Simulation summary

Within HSE06 hybrid DFT, Ni2 Sb1 Zr1 (P6_3/mmc) is found to have a unit cell volume (8 atoms) of 125.2 Å³. Within PET-OMAD-S (machine-learned potential), Cs3NaMoWO8 (P3m1) is found to have a unit cell volume of 282.1 Å³, a number of formula units Z of 1 and a volume per atom of 20.15 Å³. Within SevenNet-l3i5 (machine-learned potential), AgCu9 (P4/mmm) is found to have a unit cell volume (Z = 1) of 124.7 Å³. Cl4 Cr1 Li1 (P2/c) was studied in DFT (PBE), where its unit cell volume equals 263.2 Å³ and its number of atoms in the cell equals 12. As1 Bi4 La5 (Immm) was studied in SevenNet-0 (machine-learned potential), where its unit cell volume equals 708.3 Å³ and its number of atoms in the cell equals 20. Pd1 Pt3 Y2 Zn2 (P3m1) was studied in PET-OMAD-S (machine-learned potential), where its unit cell volume equals 145.2 Å³ and its number of atoms in the cell equals 8. Within r2SCAN+U+rVV10, Bi1 O6 V3 (Pbcm) is found to have a unit cell volume (Z = 4) of 449.6 Å³ and a volume per atom of 11.24 Å³. Ga3 In3 N4 Sb2 (Cm) was studied in DFT (PBEsol), where its unit cell volume equals 425.3 Å³ and its number of formula units Z equals 2. As1 Si1 Te2 Zr2 (P-4m2) was studied in r2SCAN+D3(BJ), where its unit cell volume (6 atoms) equals 138.4 Å³. Within MEAM (force field), Pt3 V2 (I4/mmm) is found to have a unit cell volume (Z = 2) of 143.2 Å³. C1 Si1 Zr4 (Imma) was studied in DFT (PBE), where its unit cell volume (24 atoms) equals 484.5 Å³. Ti6C3O2 (C2/m) was studied in r2SCAN meta-GGA, where its unit cell volume equals 237.2 Å³ and its number of formula units Z equals 2. SrPd2Pt2Ag (Imm2) was studied in r2SCAN meta-GGA, where its unit cell volume equals 221.5 Å³, its number of formula units Z equals 2 and its volume per atom equals 18.45 Å³. Al1 Ga2 O4 (R3m) was studied in r2SCAN meta-GGA, where its unit cell volume (hexagonal axes, Z = 12) equals 940.0 Å³ and its volume per atom equals 11.19 Å³. Within r2SCAN meta-GGA, Al3 Cu2 Er1 (P6/mmm) is found to have a unit cell volume of 96.96 Å³ and a number of formula units Z of 1. Ba1 K1 Nb2 Se6 (Cm) was studied in r2SCAN+rVV10, where its unit cell volume (20 atoms) equals 532.0 Å³ and its volume per atom equals 26.60 Å³.